Simulation summary

NaLi$_{2}$Cu$_{3}$Te$_{3}$ (space group Imm2, no. 44) | PBEsol, on the structure from HSE06, of the electrons alone, at long wavelengths | PBEsol refractive index: 3.366 | PBEsol birefringence: 0.018